Computed values

[r2SCAN+SOC] rhombohedral Rb4MgP2 in R-3m: volume of the conventional unit cell (hexagonal axes, Z = 3) = 864.9 Å³
[r2SCAN+rVV10] rhombohedral GaPbS in R-3m: volume of the conventional unit cell (hexagonal axes, 18 atoms) = 453.4 Å³, volume per atom = 25.19 Å³
[r2SCAN] Sr4ON2 in P63/mmc: volume of the conventional unit cell (14 atoms) = 322.3 Å³
[r2SCAN] hexagonal NbPdGa in P-6m2: volume of the conventional unit cell = 47.18 Å³, number of formula units Z = 1
[MACE-MPA-0 (machine-learned potential)] tetragonal MoCo2Cu in I4/mmm: volume of the conventional unit cell (8 atoms) = 95.49 Å³
[r2SCAN] tetragonal Ba2Ca2OSe2F2 in I4/mmm: volume of the conventional unit cell (Z = 2) = 400.9 Å³
[HSE06+D3] triclinic C6H8B2Te4 in P-1: volume of the conventional unit cell = 352.7 Å³, number of atoms in the cell = 20, volume per atom = 17.64 Å³
[HSE06] SmScSe3 in Pnma: volume of the conventional unit cell (Z = 4) = 495.0 Å³
[PET-OMat-S (machine-learned potential)] tetragonal SnSi3 in P-4m2: volume of the conventional unit cell (4 atoms) = 95.25 Å³
[r2SCAN+D3(BJ)] HgGaF4 in P-1: volume of the conventional unit cell = 169.5 Å³, number of formula units Z = 2, volume per atom = 14.13 Å³
[PBE] Rb2CO3 in P21/c: volume of the conventional unit cell (Z = 4) = 464.9 Å³
[PBEsol] trigonal Ti2InN3 in P-3m1: volume of the conventional unit cell (6 atoms) = 62.24 Å³